At the BEEF-vdW level, Ru9Ir (P-6m2) shows a cell volume of 139.7 Å³, a number of atoms in the cell of 10 and a volume per atom of 13.97 Å³.
According to r²SCAN+D3, SbAsO3 (P2_1/c) has a cell volume (20 atoms) of 341.2 Å³.
At the r2SCAN level, Mg2MnRuAl2 (Cmmm) shows a cell volume (12 atoms) of 226.8 Å³ and a volume per atom of 18.90 Å³.
According to HSE06, B2 YAu (Pm-3m) has a cell volume of 46.40 Å³, a number of formula units Z of 1 and a volume per atom of 23.20 Å³.
At the r2SCAN level, Sr2HgPBi (P2_1/m) shows a cell volume (Z = 2) of 330.1 Å³.
At the M06-SX level, RbBe2BO3F2 (R32) shows a cell volume (hexagonal axes) of 329.5 Å³, a number of atoms in the cell of 27 and a volume per atom of 12.20 Å³.
According to r2SCAN, cubic magnesium germanide has a cell volume of 256.6 Å³ and a number of atoms in the cell of 12.
At the HSE06 level, RbLiO (Pnma) shows a cell volume of 204.2 Å³, a number of formula units Z of 4 and a volume per atom of 17.02 Å³.
According to PBE, GaBP2 (P3m1) has a cell volume of 64.16 Å³, a number of formula units Z of 1 and a volume per atom of 16.04 Å³.
According to vdW-DF-cx, CdHgSe2 (P4/mmm) has a cell volume of 93.45 Å³, a number of formula units Z of 1 and a volume per atom of 23.36 Å³.
At the SevenNet-0+D3(BJ) (machine-learned potential) level, Sn3S2Se4 (C2/m) shows a cell volume of 433.3 Å³ and a number of atoms in the cell of 18.
According to r²SCAN+rVV10, BiIn2O3F3 (P2_12_12) has a cell volume of 474.8 Å³, a number of formula units Z of 4 and a volume per atom of 13.19 Å³.
According to PET-OMat-S (machine-learned potential), SiGe (P3m1) has a cell volume of 219.6 Å³ and a number of atoms in the cell of 10.
According to r2SCAN, FeNi (P4/nmm) has a cell volume (4 atoms) of 44.72 Å³.
At the MS2 level, pyrite-type SiP2 (Pa-3) shows a cell volume (12 atoms) of 182.5 Å³.
According to r2SCAN, AgBI4 (Cmcm) has a cell volume (Z = 4) of 823.9 Å³ and a volume per atom of 34.33 Å³.